| formula | space group | system | functional | remark | result |
|---|---|---|---|---|---|
| Pt4Sr3Ge2 (110) | C2/m | 7.9 Å film | HSEsol | doubtful: it includes the strain energy of another functional's geometry | E_surf 1.02 J/m^2 |
| Al3Au2NiZr2Hf | Amm2 | - | DFT-r2SCAN | - | DOS(EF) 0.35 per eV per atom |
| ThGeO4 | I41/amd | holes | r2SCAN + SOC | - | Seebeck coefficient α for a doping density of 1e+18/cm³ at 600 K 797 μV K⁻¹; Seebeck coefficient α for a doping density of 1e+19/cm³ at 600 K 599 μV K⁻¹; Seebeck coefficient α for a doping density of 1e+20/cm³ at 600 K 400 μV K⁻¹; Seebeck coefficient α for a doping density of 1e+21/cm³ at 600 K 202 μV K⁻¹ |
| V2OF4 | C2/c | - | r2SCAN+U | - | one-dimensional rms displacement of V atoms at 298 K 0.073 Å; one-dimensional rms displacement of O atoms at 298 K 0.091 Å; one-dimensional rms displacement of F atoms at 298 K 0.098 Å |
| Ac3CeN4 | Pmn21 | - | DFT-r2SCAN | - | 5d orbital population per Ce atom (occupied states) 1.5; band center ε_5d − EF of occupied Ce states -2.80 eV; 4f orbital population per Ce atom (occupied states) 1.1; band center ε_4f − EF of occupied Ce states -0.60 eV; 6d orbital population per Ac atom (occupied states) 1.3; band center ε_6d − EF of occupied Ac states -2.72 eV |
| ULaCs2Se4 | P2/m | - | r2SCAN+rVV10 | - | Nv at 300 K 9.7e+19 cm⁻³; separation of the two highest valence bands in the VBM spin channel 0.01 eV; magnitude of the VBM offset between spin channels 2.19 eV |
| TaPtS4 | P2/m | - | r2SCAN+D3(BJ) | - | calculated Eg 0.00 eV |
| SrSeO3 | P21/c | - | DFT-r2SCAN | - | K/G 1.94; P-wave velocity VP 4.46 km/s; sound velocity vT (shear mode) 2.47 km/s; Debye sound velocity vD 2.75 km/s; Debye temp. 325 K; minimum lattice contribution to the thermal conductivity 0.82 W m⁻¹ K⁻¹ |
| Ca3ZnSc3S8 | R-3m | - | DFT-r2SCAN | - | average Bader volume of Ca 13.0 Å3; average Bader volume of Zn 11.4 Å3; average Bader volume of Sc 10.4 Å3; average Bader volume of S 29.0 Å3 |
| AlGaTi | Cmcm | - | DFT-r2SCAN | - | (ρλ)_max (worst transport axis) 22.8 ×10⁻¹⁶ Ω m² |
| Rh2Mg6Li | P42/mnm | - | r2SCAN with the coupling to phonons | - | Sommerfeld coefficient γ (r2SCAN, SOC-corrected where applicable) 11.01 mJ/(mol K²) |
| ordered Cs0.5K0.5GaI4 | R-3 | - | r2SCAN+rVV10 | - | calculated Eg 3.19 eV |
| RbBBr4 | Cmcm | - | r2SCAN+rVV10 shifted to the HSE06 gap | - | index of refraction along a at a wavelength of 589 nm 1.74; refractive index nb at 589 nm 1.74; index of refraction along c at a wavelength of 589 nm 1.73 |
| Zn6HfSc | Amm2 | - | DFT-r2SCAN | - | principal component of the electric field gradient at the scandium site -2.08 ×10²¹ V/m²; asymmetry parameter η of the Sc EFG tensor 0.42; modulus of the scandium nuclear quadrupole coupling e²Qq/h 11.1 MHz; max. NQR freq. (Sc) 2.33 MHz; principal component of the electric field gradient at the hafnium site -12.6 ×10²¹ V/m²; asymmetry parameter η of the Hf EFG tensor 0.25 |
| LaCuIn4 | Cmcm | - | DFT-r2SCAN | - | plasma energy 4.06 eV; Fermi velocity vF (rms) 6.48 ×10⁵ m/s; λ × ρ0 21.2 ×10⁻¹⁶ Ω m²; minimum unscreened plasma frequency 3.59 eV; max. plasma freq. 4.45 eV; product of resistivity and electron mean free path along the most favourable axis 18.3 ×10⁻¹⁶ Ω m² |
| tetragonal Ni3La4O10 (101) | - | outermost layer NiO, subsurface O, NiO, O and La and, on the other side, outermost layer O, subsurface NiO, O and La | DFT-r2SCAN | - | surface energy averaged over both terminations 1.39 J/m^2; azimuthally averaged mean surface stress (tensile > 0) 1.6 N/m |